orthorhombic RbSr2TaO5 in Immm by PBEsol → m_e* 1.40 m_e
FrK2Ag3P2 in R-3m by r²SCAN+rVV10 → m_e* 0.28 m_e
tetragonal Li2BaSiO4 in I-42m, -1% biaxial strain in the (100) plane by TASK (remark: doubtful) → m_e* 1.41 m_e
monoclinic SnCdHgZnS4 in Pm by WC → m_e* 0.41 m_e
cubic Sr2MgMoO6 by r2SCAN → m_e* 1.20 m_e
orthorhombic SrSeS in Cmcm by vdW-DF3-opt1 → m_e* 0.41 m_e
monoclinic Y2BiSbSe6 in Pm by LDA → m_e* 0.59 m_e
hexagonal InGaSSe in P63mc by r2SCAN → m_e* 0.19 m_e
monoclinic Al5N2PAs2 in Cm by r2SCAN (remark: doubtful) → m_e* 0.38 m_e
tetragonal MgZnSn2As4 in I-4 by r2SCAN → m_e* 0.05 m_e
orthorhombic Sr3CaO4 in Cmmm by r2SCAN (remark: doubtful) → m_e* 0.54 m_e
orthorhombic K4Au2BiAs in Amm2 by r²SCAN+rVV10 → m_e* 0.35 m_e
cubic Cs2MnSnCl6 in Fm-3m by r²SCAN+U+rVV10 → m_e* 0.56 m_e
Y3Ag3ZrTe8 in R-3m by r²SCAN+rVV10 → m_e* 0.65 m_e
triclinic NiTa2F12 in P-1 by r²SCAN+U+rVV10 → m_e* 24.00 m_e
monoclinic benzene (C6H6) by LDA → m_e* 1.23 m_e
Li2SrOsO6 in Fm-3m by r2SCAN (remark: doubtful) → m_e* 0.81 m_e
monoclinic K2RuCl4F2 in C2/m by r2SCAN → m_e* 45.00 m_e
monoclinic LiTa2NbO8 in Cm by r2SCAN (remark: doubtful) → m_e* 2.88 m_e
Na3Tl3HgBr8 in R-3m by r²SCAN+rVV10 → m_e* 0.82 m_e
triclinic C14H14Cu2I2N4 in P-1 by r²SCAN+rVV10 → m_e* 2.00 m_e
AgAuBr2Cl2 in P-1 by rVV10 (remark: doubtful: the gap is so narrow that the bands may be inverted) → m_e* 1.07 m_e
rhombohedral LiAgPb2Cl6 in R3 by MS1 → m_e* 1.40 m_e
monoclinic SrBe6ON4 in C2/c by r2SCAN → m_e* 0.65 m_e
hexagonal SnI2 in P63mc by r²SCAN+rVV10 → m_e* 0.37 m_e
trigonal LaAu2InO4 in P-3m1 by r²SCAN+D3(BJ)-ATM → m_e* 0.43 m_e
TlYO3 in R-3 by r2SCAN → m_e* 0.41 m_e
monoclinic Sm2EuBeO5 in P21/c by r2SCAN → m_e* 0.90 m_e
monoclinic SnPb2ZnSeTe3 in Pm by rev-vdW-DF2 (remark: doubtful) → m_e* 0.20 m_e
cubic Rb2LiLuF6 in Fm-3m by r2SCAN → m_e* 0.51 m_e
monoclinic Ba2Cu3AgO4 in C2/m by r2SCAN → m_e* 0.40 m_e
TlBaClF4 in C2/m by r2SCAN → m_e* 1.10 m_e